DFT results

Formula  Space group  Case  Method  Remark  Result
CaMg₂Ag₃  P4/mmm, tetragonal  -  DFT-r2SCAN  -  EFG tensor eigenvalue Vzz for Ca -1.47 ×10²¹ V/m²; electric field gradient asymmetry η at the calcium nucleus 0.00; magnitude of the Ca quadrupole coupling constant 1.45 MHz; highest ν_NQR(Ca) 0.312 MHz; EFG tensor eigenvalue Vzz for Mg 0.22 ×10²¹ V/m²; electric field gradient asymmetry η at the magnesium nucleus 0.00
Y₃Rh₇P₄  C2/m, monoclinic  -  DFT-r2SCAN  metallic, and in good metals electrons carry most of the heat  ratio of bulk to shear moduli (K/G) 2.20; longitudinal sound velocity vL 5.79 km/s; vt 3.08 km/s; vm 3.44 km/s; Debye temp. 409 K; amorphous limit of the lattice thermal conductivity 1.1 W/mK
Li₆WN₄  P4₂/nmc, tetragonal  -  DFT-r2SCAN  -  electron-phonon contribution to the band gap temperature coefficient at 300 K (fixed lattice) -0.41 meV/K; electron-phonon zero-point renormalization of the band gap (fixed lattice) -421 meV; constant-volume vibrational band-gap renormalisation at 300 K -474 meV
Mn3Al9Si  P63/mmc  dilute Ga solute  DFT-r2SCAN  it replaces Al; with a chemical potential of -0.12 eV for the replaced atom  E_sol relative to the pure solute element 0.01 eV
Sr₃Cu₂Fe₂O₅Se₂  I4/mmm, tetragonal  (001) facet, half a layer of Cu termination above Se  DFT-r2SCAN  -  sphere-integrated magnetic moment of the topmost iron atoms 3.58 μB
Ta₂SiP  P4mm, tetragonal  -  r2SCAN-L  -  E_f -0.40 eV per atom
CaPd₄Zn₂Al  R3̄m, rhombohedral  -  DFT-r2SCAN  -  bulk modulus K 80 GPa
Ba₂Ca₂Sb₂S  I4/mmm, tetragonal  -  r2SCAN+rVV10  -  E_f -1.64 eV per atom
Zr₅Au₃B  P6₃/mcm, hexagonal  -  DFT-r2SCAN  -  real dielectric function ε1(633 nm) -8.0; imaginary part of the dielectric function at 633 nm 27
La₂Y₃Se₄  Immm, orthorhombic  -  r2SCAN+rVV10  -  shortest Y–Se bond length 2.83 Å; shortest La–Se bond length 2.98 Å
beta-Ga₂O₃  -  C–Li defect pair (C(O)–Liᵢ)  DFT-r2SCAN  the host may rearrange around C_O–Li_i(+3); the host may rearrange around C_O–Li_i(+4)  E(4+/3+) - E_VBM 0.85 eV
YSc₅N₆  C2/m, monoclinic  Mg-on-Sc substitution (MgSc), 4g site at (0, 0.33, 0), under growth conditions most favorable to the defect  r2SCAN with HSE06 band edges  -  defect formation energy at the valence band maximum (q = 0) 1.22 eV; defect formation energy at the valence band maximum (q = -1) 1.23 eV
amorphous La2Si2O7  -  C on O's site, mean over sites, Fermi level at the valence band's top, against graphite and O2 molecules  DFT-r2SCAN  the same calculation in HSE06 failed its lab check; a learned potential made the glass  formation energy E^f[X^q] at q = +2 4.21 eV; formation energy E^f[X^q] at q = +1 5.89 eV; formation energy E^f[X^q] at q = 0 8.24 eV; formation energy E^f[X^q] at q = -1 10.70 eV; formation energy E^f[X^q] at q = -2 13.72 eV
Cu₃AgCl₄  I4̄2m, tetragonal  (001) plane strained biaxially by -0.8%  DFT-PBEsol  -  mean atomic volume 20.0 A^3/atom
In2S3  I41md  -  r2SCAN+rVV10 and r2SCAN  -  average LO phonon energy 28 meV
α-Cu(IO₃)₂  -  -  DFT-HSE06  -  maximum magnitude of the atomic-sphere moment μ(Cu) 0.78 μB
Rb4PoO  Cmcm  -  r2SCAN+rVV10  -  electron effective mass me* along the c direction 0.27 m_e; effective mass of electrons along the crystallographic b axis 0.27 m_e; electron effective mass along a 0.30 m_e
Mg2ZnO3  Cmc21  interstitial H  r2SCAN with HSE06 band edges  -  E(+/−) - E_VBM 3.80 eV; E_CBM - E(+/−) 0.50 eV
LiAc₃Co₂O₉  P3̄m1, trigonal  -  r2SCAN+U  -  energy separation to the next valence band of the same spin 0.00 eV
LaCuZr₂N₄  Cmcm, orthorhombic  -  DFT-r2SCAN  -  ratio of bulk to shear moduli (K/G) 1.71; longitudinal sound velocity vL 7.04 km/s; vt 4.04 km/s; vm 4.48 km/s; Debye temp. 569 K; amorphous limit of the lattice thermal conductivity 1.5 W/mK
TiSiS  P4/nmm  -  DFT-r2SCAN  -  g(EF) 0.22 per eV per atom
Sr23NiNb4O32  P1  -  DFT-r2SCAN  -  density ρ 4.76 g/cm^3; formation energy ΔEcp relative to the most competing phases 101 meV/atom; E_coh per atom 5.62 eV per atom
IrBrF₂  C2/m, monoclinic  -  r2SCAN+rVV10  -  CBM effective mass 1.30 m_e
La2ScPd4Sb3  P-4m2  -  DFT-HSE06  -  computed Eg (with SOC) 0.00 eV